Simulation summary

Sr₄MnO₅ (space group R3̄m, rhombohedral) | r2SCAN+U | magnetic moment per formula unit 0.00 μB
LaErCu₂Si₂ (space group P3̄m1, trigonal) | HSE06 (remark: another spin order may be lower) | magnetic moment per formula unit 3.04 μB
ZrCl4 (space group I41/amd) | r2SCAN+rVV10 | magnetic moment per formula unit 0.00 μB
Ba₆Sn₂NI (space group P2₁/c, monoclinic) | HSEsol | magnetic moment per formula unit 0.00 μB
Mn3CuAu2Sn2 (space group Amm2) | PBEsol (remark: another spin order may be lower) | magnetic moment per formula unit 10.11 μB
Cu₂ZnTiS₄ (space group P4̄2m, tetragonal) | r2SCAN+rVV10 | magnetic moment per formula unit 0.00 μB
NiGa₇Al₈Sb₁₆ (space group P1, triclinic) | PBEsol | magnetic moment per formula unit 0.00 μB
CaAgCuF₆ (space group R3̄, rhombohedral) | r2SCAN | magnetic moment per formula unit 0.00 μB
WCoIr (space group Imm2) | PBEsol (remark: another spin order may be lower) | magnetic moment per formula unit 0.79 μB
B2 HfPt | PBE | magnetic moment per formula unit 0.00 μB
RbGdTe₄ (space group P4/nbm, tetragonal) | TASK (remark: other calculations of this phase find no net moment) | magnetic moment per formula unit 7.00 μB
Cs3Zn4Sb5O18 (space group P-1) | r2SCAN+rVV10 | magnetic moment per formula unit 0.00 μB